Calculated properties

## SnInAu (space group Pmn21)
DFT-LDA results
volume of the conventional unit cell (Z = 2): 139.5 Å³
volume per atom: 23.25 Å³

## wurtzite zinc(II) selenide (space group P63mc)
r²SCAN results
unit cell volume (Z = 2): 90.47 Å³

## BiY4Sb3 (space group Pm-3m)
MACE-MPA-0 (machine-learned potential) results
cell volume V (Z = 1): 244.3 Å³
volume per atom: 30.54 Å³

## Ta2ZrC3 (space group Immm)
SevenNet-0 (machine-learned potential) results
unit cell volume (12 atoms): 141.5 Å³
volume per atom: 11.79 Å³

## Ga3V (space group I4/mmm)
r²SCAN results
unit cell volume (Z = 2): 115.1 Å³

## cadmium diarsenide (space group I4122)
GGA-PBEsol results
unit cell volume (12 atoms): 294.1 Å³

## Ru2LaCaO6 (space group Fm-3m)
MACE-MPA-0 (machine-learned potential) results
unit cell volume: 499.1 Å³
number of formula units Z: 4
volume per atom: 12.48 Å³

## Ga2SeTe2 (space group Imm2)
r²SCAN results
unit-cell volume (Z = 2): 302.2 Å³

## Li2CdSiSeTe3 (space group Cm)
HSE results
volume of the conventional unit cell: 458.7 Å³
number of formula units Z: 2

## vulcanite CuTe (space group Pmmn)
PBE+D3(BJ) results
cell volume V: 85.02 Å³
number of formula units Z: 2

## ZnYSbTe (space group R3m)
r2SCAN+rVV10 results
cell volume (hexagonal axes, 12 atoms): 356.2 Å³

## InAl3N4 (space group R3m)
GGA-PBEsol results
conventional cell volume (hexagonal axes, 24 atoms): 279.5 Å³